First-principles data

Formula; Symmetry; Method; Result
orthorhombic SrCa2Ag4 intermetallic; Immm; r²SCAN; "NN Ag–Ag separation 2.75 Å; minimum Ca–Ag interatomic distance 3.13 Å; minimum Sr–Ag interatomic distance 3.38 Å"
orthorhombic HfZrNi intermetallic; Fddd; r²SCAN; "NN Ni–Ni separation 2.57 Å; minimum Hf–Ni interatomic distance 2.67 Å; minimum Zr–Ni interatomic distance 2.80 Å"
monoclinic InGa2SnS6 (indium gallium tin sulfide); C2/c; r²SCAN; "minimum Ga–S interatomic distance 2.26 Å; minimum In–S interatomic distance 2.58 Å; minimum Sn–S interatomic distance 2.61 Å"
Cu3In2(PO4)4; P21/c; r²SCAN+U; "minimum P–O interatomic distance 1.51 Å; minimum Cu–O interatomic distance 1.88 Å; minimum In–O interatomic distance 2.08 Å"
monoclinic V8Al3 intermetallic; C2/m; r²SCAN; "NN V–V separation 2.48 Å; NN Al–Al separation 2.57 Å"
triclinic CuAsO2; P-1; r²SCAN+rVV10; "minimum As–O interatomic distance 1.80 Å; minimum Cu–O interatomic distance 1.84 Å"
tetragonal BaMg6Ge2 (barium magnesium germanide); P4/mmm; r²SCAN; "NN Ge–Ge separation 2.75 Å; minimum Mg–Ge interatomic distance 2.77 Å; NN Mg–Mg separation 3.18 Å; minimum Ba–Ge interatomic distance 3.52 Å"
monoclinic BaEuSiS4; P21/m; r²SCAN+rVV10; "minimum Si–S interatomic distance 2.11 Å; minimum Eu–S interatomic distance 2.95 Å; minimum Ba–S interatomic distance 3.17 Å"
huntite-type ytterbium aluminum borate; -; r²SCAN; "minimum B–O interatomic distance 1.37 Å; minimum Al–O interatomic distance 1.86 Å; minimum Yb–O interatomic distance 2.30 Å"
K4U3O8(AsO4)2; P21/c; r²SCAN; "minimum As–O interatomic distance 1.65 Å; minimum U–O interatomic distance 1.82 Å; minimum K–O interatomic distance 2.58 Å"
Rh2FeSn; Fm-3m; r²SCAN; "minimum Rh–Fe interatomic distance 2.69 Å; minimum Rh–Sn interatomic distance 2.69 Å"
orthorhombic Sr4RhZn3 intermetallic; Pmm2; r²SCAN; "minimum Rh–Zn interatomic distance 2.52 Å; NN Zn–Zn separation 2.57 Å; minimum Sr–Rh interatomic distance 3.09 Å; minimum Sr–Zn interatomic distance 3.18 Å"
Cs4CdBi2; R-3m; r²SCAN+rVV10; "minimum Cd–Bi interatomic distance 2.73 Å; minimum Cs–Bi interatomic distance 3.82 Å; minimum Cs–Cd interatomic distance 4.04 Å"
monoclinic Ce(OH)2Cl; P21/m; r²SCAN+U; "minimum O–H interatomic distance 0.97 Å; minimum Ce–O interatomic distance 2.43 Å; minimum H–Cl interatomic distance 2.54 Å"
orthorhombic BaCu2HfS4 (barium copper hafnium sulfide); I222; r²SCAN; "minimum Cu–S interatomic distance 2.18 Å; minimum Hf–S interatomic distance 2.40 Å; minimum Ba–S interatomic distance 3.29 Å"
hexagonal Zr3RhGa5 intermetallic; P-62m; r²SCAN; "NN Ga–Ga separation 2.56 Å; minimum Rh–Ga interatomic distance 2.60 Å; minimum Zr–Rh interatomic distance 2.74 Å"
LiSr4Tm3Se8; R-3m; r²SCAN+rVV10; "minimum Tm–Se interatomic distance 2.84 Å; minimum Li–Se interatomic distance 2.86 Å; minimum Sr–Se interatomic distance 3.05 Å"
monoclinic ordered ScGe0.5Si0.5; P21/m; r²SCAN; "minimum Ge–Si interatomic distance 2.51 Å; minimum Sc–Si interatomic distance 2.76 Å; minimum Sc–Ge interatomic distance 2.77 Å"
tetragonal Ca2ScPd2 intermetallic; P4/mbm; r²SCAN; "NN Pd–Pd separation 2.75 Å; minimum Sc–Pd interatomic distance 2.81 Å; minimum Ca–Pd interatomic distance 3.00 Å"
tetragonal ordered Ba0.05Ca0.95; P4/mmm; r²SCAN; "NN Ca–Ca separation 3.92 Å; minimum Ba–Ca interatomic distance 3.97 Å"
Cs2SiSe4; C2/m; r²SCAN+rVV10; "minimum Si–Se interatomic distance 2.20 Å; minimum Cs–Se interatomic distance 3.61 Å"
cubic perovskite ThTaN3; -; r²SCAN; "minimum Ta–N interatomic distance 2.02 Å; minimum Th–N interatomic distance 2.86 Å"
tetragonal Mg2TaPt3 intermetallic; P4/mmm; r²SCAN; "minimum Mg–Pt interatomic distance 2.72 Å; minimum Ta–Pt interatomic distance 2.80 Å"
tetragonal MnPd3Au12 intermetallic; P4/mmm; r²SCAN; "NN Au–Au separation 2.87 Å; minimum Mn–Au interatomic distance 2.87 Å; minimum Pd–Au interatomic distance 2.87 Å"